r²SCAN+rVV10 predicts that CsSmCdSe3 [Cmcm, #63] (300 K) has a cubic force at classical thermal amplitudes (% of harmonic) of 21, a 4ph percentage of the scattering rate of heat-carrying modes of 16 and a percentage contribution of tunneling to thermal conductivity of 7. r2SCAN predicts that TiZr3Pt4 [Pmmm] has a heat of formation of -0.98 eV per atom. r2SCAN gives TaVPt8 [Cmmm, #65] (at the lattice parameters of ZrTaPt8) (remark: doubtful: the average over energy may be far from the value at the Fermi level itself, and can even change the other way) a DOS near EF (about ±0.2 eV) of 1.162 states/eV per atom. PBEsol predicts that ZnLaSn [I4/mmm, #139] has a lowest q = 0 optical phonon frequency ν_opt (minus sign if imaginary) of 31.15 1/cm, a phonon-limited in-plane resistivity ρab at 300 K of 84.40 μΩ-cm, a phonon contribution to the c-axis resistivity at 300 K of 128.9 μΩ-cm, a total EPC strength λ of 0.648 and a mean free path le of conduction electrons at 300 K of 3.266 nm. r²SCAN+U shifted to the HSE06 gap predicts that ZnAlCrO4 [Imma, #74] has a refractive index n (λ → ∞) of 1.91, an electronic contribution to the dielectric constant of 3.63, a RI at 589 nm of 1.94, a Δn(λ → ∞) of 0.049, a birefringence (λ = 589 nm) of 0.053 and a reciprocal dispersive power of 44. HSE06 gives FeZn2(0 0 1) [Cmcm, #63] (t_film = 12.6 Å) (remark: doubtful: it includes the strain energy of another functional's geometry) a surface formation energy of 1.12 J m-2. r2SCAN gives K3TiOF5 [Cm, #8] an average Bader charge of K of 0.90 e, an average Bader charge of Ti of 2.40 e, an average Bader charge of O of -1.10 e and an average Bader charge of F of -0.80 e. r²SCAN+rVV10 predicts that α-GaGeTe (300 K) has a median heat-carrier MFP of 110 nm, a median group velocity of heat-carrying phonons of 1.9 km/s and a median τph (heat carriers) of 55 ps.